Simulation summary

Q: What does CHGNet 0.3.0 (machine-learned potential) give for Cd2MgO6Te (Fm-3m, no. 225)?
A: The volume of the conventional unit cell (Z = 4) is 487.3 Å³.

Task: estimate the DFT (r2SCAN) result for Ag5Al6AuSc6 (P3, no. 143).
Answer: unit cell volume (Z = 1) 334.1 Å³

Task: estimate the MACE-MPA-0 (machine-learned potential) result for TcW3 (Pm-3n, no. 223).
Answer: unit cell volume (Z = 2) 123.2 Å³

Q: What does DFT (r2SCAN) give for kosmochlor (CrNaO6Si2)?
A: The unit cell volume (Z = 4) is 420.0 Å³.